Calculated properties

MnTiTe3 in R-3, no. 148 by r2SCAN+rVV10 → distance between the nearest titanium and tellurium atoms 2.75 Å, distance between the nearest manganese and tellurium atoms 2.79 Å
amorphous Ta2O5, Cl on O's site, mean over sites by DFT (r2SCAN) (remark: the same calculation in HSE06 failed its lab check; a learned potential made the glass) → transition level ε(+/0) measured from the VBM 3.69 eV, transition level ε(0/-) measured from the VBM 3.56 eV, transition level ε(+/-) measured from the VBM 3.62 eV
CrVO3 in P1 by r2SCAN+U → distance between the nearest vanadium and oxygen atoms 1.94 Å, distance between the nearest chromium and oxygen atoms 1.97 Å
CoFeSe2 in P-4m2, no. 115 by HSEsol → formation energy per atom -0.60 eV/atom
Cs4NaCr3Br12 in Im-3m by DFT (r2SCAN) → Curie point temperature 351 K, mean-field estimate of the ordering temperature 526 K, asymptotic Curie temperature 526 K, magnon bandwidth W 141 meV
NbO in Pm-3m, no. 221 by DFT (r2SCAN) → plasma frequency 5.32 eV, root-mean-square Fermi velocity 6.27 ×10⁵ m/s, ρ0 × λ 11.3 ×10⁻¹⁶ Ω m²
Ag2CdSiSe2S2 in Fmm2, no. 42 by DFT (r2SCAN) (remark: without LO-TO splitting) → highest-frequency Γ mode without LO–TO splitting 468 cm^-1
SrCa2Pd3Pt6 in R-3m, no. 166 by DFT (r2SCAN) → unscreened Drude plasma energy 3.58 eV, lowest unscreened intraband plasma energy over electric-field directions 1.86 eV, Q_LSP (−ε′/ε″) at 633 nm 0.38, solar absorptivity of the opaque material 36 %, visible light transmittance of a 10 nm film 22 %, width of the hyperbolic region 0.00 eV
BaRhAl4Si2 in P4/mmm by rev-vdW-DF2 → mean atomic volume 19.2 Å^3/atom
CdBi2 in I4/mmm by r2SCAN+rVV10 → plasma frequency 6.95 eV, root-mean-square Fermi velocity 11.1 ×10⁵ m/s, ρ0 × λ 11.9 ×10⁻¹⁶ Ω m², lowest free-carrier plasma energy 6.11 eV, largest principal plasma frequency 7.34 eV, product of bulk resistivity and mean free path (ρ0λ) along the optimal axis 10.8 ×10⁻¹⁶ Ω m²
Pd7Cd in Fm-3m, no. 225, uniaxial [110] strain of +2.4% by hybrid DFT (HSE06) → frequency of the lowest Γ-point optical mode (negative values denote imaginary frequencies) 80.89 cm^-1
BaFeSO6 in P312 by PBEsol+SOC → largest on-site spin moment 1.658 Bohr magnetons, largest single-atom μ_orb (magnitude) 0.001 Bohr magnetons
C12H11ClN4O4 in P-1 by r2SCAN+rVV10 → formation energy per atom -0.23 eV/atom
NaSr4B3N6 in Im-3m, no. 229 by DFT (r2SCAN) → convex hull distance ΔE_hull 0.0 meV/atom, cohesion energy 5.22 eV/atom, ρ_calc 3.80 g/cm^3; vs expt.: density 3.754 g/cm³ (cubic, calculated from X-ray cell)
cubic Al(111) deposited on tetragonal Ca4Bi2O(001) by r2SCAN+rVV10 with HSE06 band edges (remark: this method failed a lab check: a barrier's change between two metals on one substrate) → n-SBH 0.678 eV, p-SBH 0.245 eV
RhCo3Pt in R3m, no. 160 by MACE-MPA-0 (machine-learned potential) (remark: without LO-TO splitting) → highest-frequency Γ mode without LO–TO splitting 237 cm^-1
Zr2Ti4C3As3 in C2/c by DFT (r2SCAN) → principal component of the electric field gradient at the zirconium site -2.75 ×10²¹ V/m², electric field gradient asymmetry η at the zirconium nucleus 0.19, Zr NQCC (absolute value) 11.7 MHz, highest ν_NQR(Zr) 3.49 MHz
MoCrNiIr in Pmmm, no. 47 by r2SCAN + SOC → μ_orb of Cr (spins ∥ b) 0.022 Bohr magnetons, μ_orb of Ni (spins ∥ b) 0.014 Bohr magnetons
Pt3Hg2 in P-3m1 by SevenNet-l3i5 (machine-learned potential) → G_VRH 23.86 GPa, VRH Young's modulus 67.94 GPa, elastic stiffness c11 177.8 GPa, elastic stiffness c12 124.7 GPa, elastic stiffness c13 130.3 GPa, elastic stiffness c33 225.8 GPa
CaPd8Cu4 in I4/mmm, no. 139 by DFT (r2SCAN) → lightness (L*) 79, CIELAB red-green coordinate a* 1, CIE b* 3, CIELAB chroma C* 3
LiGa(NH2)4 in P21 by DFT (r2SCAN) → powder d_eff 0.79 pm/V, maximum second-order NLO coefficient d for co-polarized fundamental and SH waves 1.38 pm/V, Miller's ratio 0.168 pm/V
YFeW2O8 in P-1, at 300 K by r2SCAN+U → κL along a 3.5 W/mK, lattice thermal conductivity along the b axis 2.2 W/mK, LTC along the c-axis 2.4 W/mK
SiO2 in Ama2 by DFT (r2SCAN) → formation energy per atom -3.05 eV/atom; vs expt.: SiO2 (α-quartz, P3121): formation enthalpy -911 kJ/mol (298 K)
chiolite-type Na5Cr3F14 by r2SCAN+U → magnetic moment per atom 0.00 μB/atom; vs expt.: Na5Cr3F14 (chiolite type): saturation moment per atom 0.135 μB